DFT results

Q: What does DFT-r2SCAN give for TaZn₂In (space group P4/mmm)?
A: The plasma frequency is 5.03 eV, the rms Fermi velocity is 8.57 ×10⁵ m/s, the resistivity times mean free path is 17.8 ×10⁻¹⁶ Ω m², the lowest plasma frequency is 4.96 eV, the highest plasma frequency is 5.17 eV and the resistivity times mean free path along best axis is 16.6 ×10⁻¹⁶ Ω m².